* RhCuCsCl$_6$ in C2: HSE theoretical least direct gap 2.44 eV